We ran r2SCAN on orthorhombic Y₂AgGa₃ [No. 69] and found that its interband ε2 (3 eV) is 12 and its interband ε2 (5 eV) is 9.3. We ran r2SCAN on BaAlGe [P63/mmc] and found that its interband ε2 (0.5 eV) is 1.3, its interband ε2 (0.75 eV) is 1.8, its interband ε2 (1 eV) is 15, its interband ε2 (1.25 eV) is 9.0, its interband ε2 (1.5 eV) is 5.9 and its interband ε2 (2 eV) is 14. When orthorhombic Ag₃Zn₄In [No. 51] is calculated with r2SCAN, the interband ε2 (0.5 eV) is 71, the interband ε2 (0.75 eV) is 32, the interband ε2 (1 eV) is 24, the interband ε2 (1.25 eV) is 28, the interband ε2 (1.5 eV) is 38 and the interband ε2 (2 eV) is 25. When Mg9In4 [I4/m] is calculated with r2SCAN, the interband ε2 (0.5 eV) is 144, the interband ε2 (0.75 eV) is 86, the interband ε2 (1 eV) is 62, the interband ε2 (1.25 eV) is 51, the interband ε2 (1.5 eV) is 37 and the interband ε2 (2 eV) is 16. We ran r2SCAN on Sc4RhGa2Al [R-3m] and found that its interband ε2 (0.5 eV) is 41, its interband ε2 (0.75 eV) is 37, its interband ε2 (1 eV) is 32, its interband ε2 (1.25 eV) is 24, its interband ε2 (1.5 eV) is 22 and its interband ε2 (2 eV) is 18. When tetragonal ZnGaAl₂ [No. 123] is calculated with r2SCAN, the interband ε2 (3 eV) is 7.3 and the interband ε2 (5 eV) is 1.2. When monoclinic NaAu₂Sb₂ [No. 12] is calculated with r2SCAN+rVV10, the interband ε2 (0.5 eV) is 26, the interband ε2 (0.75 eV) is 23, the interband ε2 (1 eV) is 14, the interband ε2 (1.25 eV) is 11, the interband ε2 (1.5 eV) is 13 and the interband ε2 (2 eV) is 17. When rhombohedral La₃NiRh₆Pt₂ [No. 166] is calculated with r2SCAN, the interband ε2 (3 eV) is 17 and the interband ε2 (5 eV) is 8.9.